DFT results

[HSE06] α-quartz SiO2 [P3221], S on O's site next to interstitial Cu (remark: S_O–Cu_i(+2) is lower with its parts further apart): total magnetic moment in charge state +2 = 1 μB
[HSE06] zinc-blende SiGe [F-43m], Si vacancy, an ordered alloy: total magnetic moment in charge state +1 = 1 μB, total magnetic moment in charge state -1 = 3 μB, total magnetic moment in charge state -3 = 1 μB